crystal, symmetry, case, functional, remark, result
pyrite-type palladium diantimonide, -, hole carriers, HSE06 + SOC, -, Seebeck coefficient S at T = 900 K and doping concentration 1e+18 cm⁻³ 30 uV/K; Seebeck coefficient S at T = 900 K and doping concentration 1e+19 cm⁻³ 30 uV/K; Seebeck coefficient S at T = 900 K and doping concentration 1e+20 cm⁻³ 31 uV/K; Seebeck coefficient S at T = 900 K and doping concentration 1e+21 cm⁻³ 33 uV/K
TaTc intermetallic, Pm-3m, hole carriers, HSE06 + SOC, -, Seebeck coefficient S at T = 900 K and doping concentration 1e+18 cm⁻³ 10 uV/K; Seebeck coefficient S at T = 900 K and doping concentration 1e+19 cm⁻³ 10 uV/K; Seebeck coefficient S at T = 900 K and doping concentration 1e+20 cm⁻³ 10 uV/K; Seebeck coefficient S at T = 900 K and doping concentration 1e+21 cm⁻³ 10 uV/K
RhSiTe, P2_1/c, n-type carriers, r²SCAN + SOC, "The undoped crystal's own electrons and holes change the coefficient by 10 μV/K or more up to 10¹⁸ per cm³ at 600 K and up to 10¹⁹ at 900 K, and the second set's often at heavier doping and lower temperature too. Those values, of which some even have their sign reversed, hang on the gap, and on giving electrons and holes the same relaxation time. r2SCAN usually makes a gap too narrow. HSE06 gives these bands a gap of 0.95 eV", Seebeck coefficient S at T = 900 K and doping concentration 1e+18 cm⁻³ 23 uV/K; Seebeck coefficient S at T = 900 K and doping concentration 1e+19 cm⁻³ -352 uV/K; Seebeck coefficient S at T = 900 K and doping concentration 1e+20 cm⁻³ -322 uV/K; Seebeck coefficient S at T = 900 K and doping concentration 1e+21 cm⁻³ -167 uV/K
HgGa4P4Se, R3m, hole carriers, r²SCAN + SOC, "The undoped crystal's own electrons and holes change the coefficient by 10 μV/K or more up to 10¹⁸ per cm³ at 900 K, and the second set's often at heavier doping and lower temperature too. Those values hang on the gap, and on giving electrons and holes the same relaxation time. r2SCAN usually makes a gap too narrow. HSE06 gives these bands a gap of 1.53 eV", Seebeck coefficient S at T = 900 K and doping concentration 1e+18 cm⁻³ 599 uV/K; Seebeck coefficient S at T = 900 K and doping concentration 1e+19 cm⁻³ 418 uV/K; Seebeck coefficient S at T = 900 K and doping concentration 1e+20 cm⁻³ 234 uV/K; Seebeck coefficient S at T = 900 K and doping concentration 1e+21 cm⁻³ 91 uV/K
chalcopyrite CuBSe2, -, n-type carriers, HSE06 + SOC, -, Seebeck coefficient S at T = 900 K and doping concentration 1e+18 cm⁻³ -587 uV/K; Seebeck coefficient S at T = 900 K and doping concentration 1e+19 cm⁻³ -393 uV/K; Seebeck coefficient S at T = 900 K and doping concentration 1e+20 cm⁻³ -225 uV/K; Seebeck coefficient S at T = 900 K and doping concentration 1e+21 cm⁻³ -105 uV/K
rhodium trifluoride, R-3c, hole carriers, r²SCAN + SOC, "The undoped crystal's own electrons and holes change the coefficient by 10 μV/K or more up to 10¹⁸ per cm³ at 900 K, and the second set's often at heavier doping and lower temperature too. Those values hang on the gap, and on giving electrons and holes the same relaxation time. r2SCAN usually makes a gap too narrow. HSE06 gives these bands a gap of 3.12 eV", Seebeck coefficient S at T = 900 K and doping concentration 1e+18 cm⁻³ 341 uV/K; Seebeck coefficient S at T = 900 K and doping concentration 1e+19 cm⁻³ 660 uV/K; Seebeck coefficient S at T = 900 K and doping concentration 1e+20 cm⁻³ 472 uV/K; Seebeck coefficient S at T = 900 K and doping concentration 1e+21 cm⁻³ 277 uV/K
cesium hexafluorobromate, R-3, hole carriers, r²SCAN + SOC, "The holes are so heavy that they may hop rather than move in bands, which the calculation assumes", Seebeck coefficient S at T = 900 K and doping concentration 1e+18 cm⁻³ 838 uV/K; Seebeck coefficient S at T = 900 K and doping concentration 1e+19 cm⁻³ 639 uV/K; Seebeck coefficient S at T = 900 K and doping concentration 1e+20 cm⁻³ 440 uV/K; Seebeck coefficient S at T = 900 K and doping concentration 1e+21 cm⁻³ 238 uV/K
santite (KB5O6(OH)4·2H2O), -, hole carriers, r²SCAN + SOC, "The holes are so heavy that they may hop rather than move in bands, which the calculation assumes", Seebeck coefficient S at T = 900 K and doping concentration 1e+18 cm⁻³ 791 uV/K; Seebeck coefficient S at T = 900 K and doping concentration 1e+19 cm⁻³ 592 uV/K; Seebeck coefficient S at T = 900 K and doping concentration 1e+20 cm⁻³ 394 uV/K; Seebeck coefficient S at T = 900 K and doping concentration 1e+21 cm⁻³ 194 uV/K
X2-LSO, -, n-type carriers, HSE06 + SOC, -, Seebeck coefficient S at T = 900 K and doping concentration 1e+18 cm⁻³ -537 uV/K; Seebeck coefficient S at T = 900 K and doping concentration 1e+19 cm⁻³ -340 uV/K; Seebeck coefficient S at T = 900 K and doping concentration 1e+20 cm⁻³ -158 uV/K
scheelite-type hafnium germanate, -, n-type carriers, r²SCAN + SOC, -, Seebeck coefficient S at T = 900 K and doping concentration 1e+18 cm⁻³ -753 uV/K; Seebeck coefficient S at T = 900 K and doping concentration 1e+19 cm⁻³ -554 uV/K; Seebeck coefficient S at T = 900 K and doping concentration 1e+20 cm⁻³ -357 uV/K; Seebeck coefficient S at T = 900 K and doping concentration 1e+21 cm⁻³ -167 uV/K
calcium gallium nitride (CaGaN), P4/nmm, hole carriers, HSE06 + SOC, -, Seebeck coefficient S at T = 900 K and doping concentration 1e+18 cm⁻³ -12 uV/K; Seebeck coefficient S at T = 900 K and doping concentration 1e+19 cm⁻³ -12 uV/K; Seebeck coefficient S at T = 900 K and doping concentration 1e+20 cm⁻³ -12 uV/K; Seebeck coefficient S at T = 900 K and doping concentration 1e+21 cm⁻³ -14 uV/K
elpasolite (dipotassium sodium hexafluoroaluminate), -, hole carriers, HSE06 + SOC, "The holes are so heavy that they may hop rather than move in bands, which the calculation assumes", Seebeck coefficient S at T = 900 K and doping concentration 1e+18 cm⁻³ 900 uV/K; Seebeck coefficient S at T = 900 K and doping concentration 1e+19 cm⁻³ 702 uV/K; Seebeck coefficient S at T = 900 K and doping concentration 1e+20 cm⁻³ 503 uV/K; Seebeck coefficient S at T = 900 K and doping concentration 1e+21 cm⁻³ 304 uV/K
titanium monosulfide, P-6m2, n-type carriers, r²SCAN + SOC, "The undoped crystal's own electrons and holes change the coefficient by 10 μV/K or more up to 10²¹ per cm³ at 300 K, up to 10²¹ at 600 K and up to 10²¹ at 900 K, and the second set's often at heavier doping and lower temperature too. Those values, of which some even have their sign reversed, hang on the overlap, and on giving electrons and holes the same relaxation time. r2SCAN can close a real gap. HSE06 gives these bands no gap", Seebeck coefficient S at T = 900 K and doping concentration 1e+18 cm⁻³ 32 uV/K; Seebeck coefficient S at T = 900 K and doping concentration 1e+19 cm⁻³ 32 uV/K; Seebeck coefficient S at T = 900 K and doping concentration 1e+20 cm⁻³ 27 uV/K; Seebeck coefficient S at T = 900 K and doping concentration 1e+21 cm⁻³ -23 uV/K
Rb2CaH4, I4/mmm, electrons, HSE06 + SOC, -, Seebeck coefficient S at T = 900 K and doping concentration 1e+18 cm⁻³ -709 uV/K; Seebeck coefficient S at T = 900 K and doping concentration 1e+19 cm⁻³ -510 uV/K; Seebeck coefficient S at T = 900 K and doping concentration 1e+20 cm⁻³ -313 uV/K; Seebeck coefficient S at T = 900 K and doping concentration 1e+21 cm⁻³ -128 uV/K
zinc oxysulfate, P2_1/m, n-type carriers, r²SCAN + SOC, -, Seebeck coefficient S at T = 900 K and doping concentration 1e+18 cm⁻³ -536 uV/K; Seebeck coefficient S at T = 900 K and doping concentration 1e+19 cm⁻³ -340 uV/K; Seebeck coefficient S at T = 900 K and doping concentration 1e+20 cm⁻³ -157 uV/K
copper cadmium gallium sulfide (CuCdGaS3), Cm, hole carriers, r²SCAN + SOC, "The undoped crystal's own electrons and holes change the coefficient by 10 μV/K or more up to 10¹⁸ per cm³ at 600 K and up to 10¹⁹ at 900 K, and the second set's often at heavier doping and lower temperature too. Those values, of which some even have their sign reversed, hang on the gap, and on giving electrons and holes the same relaxation time. r2SCAN usually makes a gap too narrow. HSE06 gives these bands a gap of 1.42 eV", Seebeck coefficient S at T = 900 K and doping concentration 1e+18 cm⁻³ -139 uV/K; Seebeck coefficient S at T = 900 K and doping concentration 1e+19 cm⁻³ 357 uV/K; Seebeck coefficient S at T = 900 K and doping concentration 1e+20 cm⁻³ 299 uV/K; Seebeck coefficient S at T = 900 K and doping concentration 1e+21 cm⁻³ 116 uV/K
Bi2Si2O7, C2/m, hole carriers, HSE06 + SOC, -, Seebeck coefficient S at T = 900 K and doping concentration 1e+18 cm⁻³ 696 uV/K; Seebeck coefficient S at T = 900 K and doping concentration 1e+19 cm⁻³ 498 uV/K; Seebeck coefficient S at T = 900 K and doping concentration 1e+20 cm⁻³ 302 uV/K; Seebeck coefficient S at T = 900 K and doping concentration 1e+21 cm⁻³ 123 uV/K
Sc3O3(PO4), R3m, electrons, r²SCAN + SOC, -, Seebeck coefficient S at T = 900 K and doping concentration 1e+18 cm⁻³ -817 uV/K; Seebeck coefficient S at T = 900 K and doping concentration 1e+19 cm⁻³ -619 uV/K; Seebeck coefficient S at T = 900 K and doping concentration 1e+20 cm⁻³ -420 uV/K; Seebeck coefficient S at T = 900 K and doping concentration 1e+21 cm⁻³ -218 uV/K
barium yttrium gallium sulfide (BaYGaS4), P2_1/m, hole carriers, r²SCAN + SOC, -, Seebeck coefficient S at T = 900 K and doping concentration 1e+18 cm⁻³ 688 uV/K; Seebeck coefficient S at T = 900 K and doping concentration 1e+19 cm⁻³ 490 uV/K; Seebeck coefficient S at T = 900 K and doping concentration 1e+20 cm⁻³ 293 uV/K; Seebeck coefficient S at T = 900 K and doping concentration 1e+21 cm⁻³ 102 uV/K
CrB-type zirconium monosilicide, -, n-type carriers, r²SCAN + SOC, "The undoped crystal's own electrons and holes change the coefficient by 10 μV/K or more up to 10²¹ per cm³ at 300 K, up to 10²¹ at 600 K and up to 10²¹ at 900 K, and the second set's often at heavier doping and lower temperature too. Those values hang on the overlap, and on giving electrons and holes the same relaxation time. HSE06 gives these bands no gap", Seebeck coefficient S at T = 900 K and doping concentration 1e+18 cm⁻³ -32 uV/K; Seebeck coefficient S at T = 900 K and doping concentration 1e+19 cm⁻³ -32 uV/K; Seebeck coefficient S at T = 900 K and doping concentration 1e+20 cm⁻³ -32 uV/K; Seebeck coefficient S at T = 900 K and doping concentration 1e+21 cm⁻³ -32 uV/K
lithium metaplumbate, C2/c, n-type carriers, r²SCAN + SOC, -, Seebeck coefficient S at T = 900 K and doping concentration 1e+18 cm⁻³ -525 uV/K; Seebeck coefficient S at T = 900 K and doping concentration 1e+19 cm⁻³ -328 uV/K; Seebeck coefficient S at T = 900 K and doping concentration 1e+20 cm⁻³ -150 uV/K
Zn2SiTe4, I-42m, n-type carriers, HSE06 + SOC, -, Seebeck coefficient S at T = 900 K and doping concentration 1e+18 cm⁻³ -599 uV/K; Seebeck coefficient S at T = 900 K and doping concentration 1e+19 cm⁻³ -403 uV/K; Seebeck coefficient S at T = 900 K and doping concentration 1e+20 cm⁻³ -223 uV/K; Seebeck coefficient S at T = 900 K and doping concentration 1e+21 cm⁻³ -109 uV/K
CaAgBi intermetallic, P6_3mc, n-type carriers, r²SCAN + SOC, "The undoped crystal's own electrons and holes change the coefficient by 10 μV/K or more up to 10²⁰ per cm³ at 300 K, up to 10²⁰ at 600 K and up to 10²¹ at 900 K, and the second set's often at heavier doping and lower temperature too. Those values hang on the overlap, and on giving electrons and holes the same relaxation time. r2SCAN can close a real gap. HSE06 gives these bands no gap", Seebeck coefficient S at T = 900 K and doping concentration 1e+18 cm⁻³ -71 uV/K; Seebeck coefficient S at T = 900 K and doping concentration 1e+19 cm⁻³ -75 uV/K; Seebeck coefficient S at T = 900 K and doping concentration 1e+20 cm⁻³ -106 uV/K; Seebeck coefficient S at T = 900 K and doping concentration 1e+21 cm⁻³ -121 uV/K
MgAl2GeN4, I-42m, n-type carriers, r²SCAN + SOC, -, Seebeck coefficient S at T = 900 K and doping concentration 1e+18 cm⁻³ -595 uV/K; Seebeck coefficient S at T = 900 K and doping concentration 1e+19 cm⁻³ -400 uV/K; Seebeck coefficient S at T = 900 K and doping concentration 1e+20 cm⁻³ -226 uV/K; Seebeck coefficient S at T = 900 K and doping concentration 1e+21 cm⁻³ -88 uV/K